According to r²SCAN, SnNb3(PO4)6 (space group #146) has a total spin moment of 1.00 μB/formula unit.

According to LDA, rocksalt thulium monoantimonide (remark: other calculations of this phase find no net moment) has a magnetic moment per formula unit of 1.66 μB.

According to PBE+U, V7ZnO12 (space group #2) (remark: another spin order may be lower) has a magnetic moment per formula unit of 3.0 μB.

At the r²SCAN level, MnRu3Sn8 (space group #89) (remark: another spin order may be lower) shows a total magnetic moment of 4.09 μB/formula unit.